Calculated properties

We ran DFT-HSE06 on MoCoPt2 (Pmm2) (spins up-up-down-down) and found that its net spin moment is 0.00 μB per atom.
We ran DFT-r2SCAN on MnSnV$_6$ (Pm$\bar{3}$, cubic) and found that its net spin moment is 0.03 μB per atom.
We ran DFT-r2SCAN on Co$_2$Sn$_3$ (P6$_3$/mmc, hexagonal) and found that its net spin moment is 0.00 μB per atom.
When IrFeZn6 (Pmm2) is calculated with optPBE-vdW (remark: not the ground state), the net spin moment is 0.24 μB per atom.
We ran DFT-r2SCAN on La$_3$Sn (P6$_3$/mmc, hexagonal) and found that its net spin moment is 0.00 μB per atom.
We ran DFT-r2SCAN on AgAsSb$_2$ (P4mm, tetragonal) and found that its net spin moment is 0.00 μB per atom.
We ran r2SCAN+rVV10 on Na$_3$PbS (R$\bar{3}$m, rhombohedral) and found that its net spin moment is 0.00 μB per atom.
When PdTiV$_2$ (Ama2, orthorhombic) is calculated with DFT-r2SCAN, the net spin moment is 0.01 μB per atom.
We ran vdW-DF2 on MnFe5Ni2 (Pmmm) and found that its net spin moment is 2.14 μB per atom.
When Al$_3$CoSi$_2$Zr$_3$ (P$\bar{6}$2m, hexagonal) is calculated with DFT-r2SCAN, the net spin moment is 0.16 μB per atom.
When BH$_2$MnO$_6$P (P3$_1$21, trigonal) is calculated with r2SCAN+U, the net spin moment is 0.00 μB per atom.
When MgBeSe2 (I-42d) is calculated with DFT-HSE06, the net spin moment is 0.00 μB per atom.
We ran DFT-r2SCAN on Zr5O3 (P21) and found that its net spin moment is 0.00 μB per atom.
We ran r2SCAN+rVV10 on Bi$_2$NpRb$_3$S$_6$ (C2/m, monoclinic) and found that its net spin moment is 0.00 μB per atom.
We ran MS-B86bl on AlCoIrMn (P4/nmm, tetragonal) (ε = +2.4% along [001], all other strain components zero) and found that its net spin moment is 1.09 μB per atom.
We ran PBEsol+SOC on CoFeNNiZn (Pmmm, orthorhombic) and found that its net spin moment is 0.64 μB per atom.
We ran DFT-HSE06 on Cr2SnC (R3m) and found that its net spin moment is 1.50 μB per atom.
When YInSe3 (Pnma) is calculated with r2SCAN+rVV10, the net spin moment is 0.00 μB per atom.
We ran DFT-r2SCAN on Fe2PdSn (I4/mmm) and found that its net spin moment is 1.42 μB per atom.
We ran r2SCAN+U on Ba$_3$MoO$_9$Sn$_2$ (C2/m, monoclinic) and found that its net spin moment is 0.00 μB per atom.
We ran r2SCAN+U+rVV10 on Ga$_2$I$_8$Ti (C2/m, monoclinic) and found that its net spin moment is 0.00 μB per atom.
When AsCrRh (P$\bar{6}$2m, hexagonal) (↑↑↓ spin order) is calculated with DFT-r2SCAN, the net spin moment is 0.41 μB per atom.
When Ir2MnAl (P4/mmm) is calculated with DFT-r2SCAN, the net spin moment is 0.00 μB per atom.
When In$_2$N$_6$W$_3$ (P6$_3$/mcm, hexagonal) is calculated with DFT-r2SCAN, the net spin moment is 0.00 μB per atom.
We ran WC on Ir$_5$Mn$_2$Rh$_5$ (Pmmm, orthorhombic) (1:1 superlattice) and found that its net spin moment is 0.31 μB per atom.
When CaY2P (R-3m) is calculated with r2SCAN+rVV10, the net spin moment is 0.00 μB per atom.
When BiFeMg$_2$O$_6$ (R3, rhombohedral) is calculated with r2SCAN+U, the net spin moment is 0.00 μB per atom.
We ran r2SCAN+rVV10 on W(NH3)O3 (Pc) and found that its net spin moment is 0.00 μB per atom.
We ran r2SCAN+U on FMnO$_4$S (C2/c, monoclinic) and found that its net spin moment is 0.00 μB per atom.
We ran DFT-r2SCAN on BrN$_2$Sr$_2$ (C2/c, monoclinic) and found that its net spin moment is 0.00 μB per atom.
We ran DFT-HSE06 on CuGaMn$_2$N (P4/mmm, tetragonal) (remark: not the ground state) and found that its net spin moment is 1.44 μB per atom.
When a free-standing 2D crystal of MnSe$_4$Sn (C2/m, monoclinic) (2 ML) is calculated with DFT-HSE06, the net spin moment is 0.50 μB per atom.